First-principles data

BAsTe3 (R3c, rhombohedral) / r²SCAN+rVV10 / unit-cell volume (hexagonal axes): 924.9 Å³ / number of atoms in the cell: 30 / volume per atom: 30.83 Å³
CuPSe (Pmn21) / DFT-LDA / cell volume: 100.9 Å³ / number of formula units Z: 2
RbLiMoO4 (I-4, tetragonal) / PET-OMat-S+D3(BJ) (machine-learned potential) / conventional cell volume (14 atoms): 257.6 Å³
pyrite-type CdSe2 / HSEsol / cell volume: 286.7 Å³ / number of atoms in the cell: 12 / volume per atom: 23.89 Å³
InAl2N3 (P3m1, trigonal) / SOGGA11 / conventional cell volume (Z = 1): 72.22 Å³
Hf3SbTe3 (P63/m, hexagonal) / GGA-PBEsol / cell volume: 400.5 Å³ / number of formula units Z: 2
CsBrF (I4/mmm, tetragonal) / r²SCAN / unit cell volume (12 atoms): 372.8 Å³ / volume per atom: 31.07 Å³
SnPbO3 (Amm2, orthorhombic) / DFT-LDA / volume of the unit cell (Z = 2): 134.5 Å³ / volume per atom: 13.45 Å³
TiC (P63/mmc) / PET-OMAD-S (machine-learned potential) / conventional cell volume (Z = 2): 47.84 Å³ / volume per atom: 11.96 Å³
InAl2As2Sb (P3m1, trigonal) / MS2 / cell volume (Z = 1): 160.1 Å³
KGdTa2O7 (P4/mmm) / r²SCAN / unit cell volume (11 atoms): 162.8 Å³
Pb3Se2Te (P31m) / PET-OMAD-S (machine-learned potential) / volume of the unit cell (12 atoms): 445.7 Å³